AlCo₂Ta [P4/mmm] / MACE-MPA-0 (machine-learned potential) (remark: doubtful: it relaxed to a cell whose proportions differ from the given one's by over 8%; without LO-TO splitting) / top optical phonon: 311 cm-1
D1a Ni₄W / r²SCAN / Fermi velocity: 2.28 10⁵ m/s
NiMo₃ [Pm3̄m] / GGA-PBE / elastic constant C44: 133.9 GPa / Poisson's ratio (Hill average): 0.354 / longitudinal speed of sound in a polycrystal: 5.910 km/s / transverse speed of sound in a polycrystal: 2.812 km/s / elastic Debye temperature: 386.2 K
ordered Pt₂Ge₀.₂₅Si₀.₇₅ [Pm] / PET-OMat-S (machine-learned potential) / lowest optical phonon at the zone centre (negative if imaginary): 34.49 cm⁻¹